Computed values

compound, symmetry, theory, result
Ti₄AuZnC₂, P6̄m2, r²SCAN, bulk modulus 149 GPa
C₇H₁₉Cl₂CuN₃, P1̄, r2SCAN+rVV10, calculated band gap 1.5 eV
Y₂Pd₅Sn₂, P4/mmm, r²SCAN, unscreened plasma energy of free electrons 3.60 eV; least unscreened plasma energy over polarisations 2.77 eV; lowest plasmon 11.72 eV; plasmonic quality −ε1/ε2 at 633 nm 0.54; sunlight absorbed by an opaque piece 41 %; daylight through a 10 nm film 31 %
MgHg₂CdS₄, I4̄2m, HSE06, calculated band gap 1.7 eV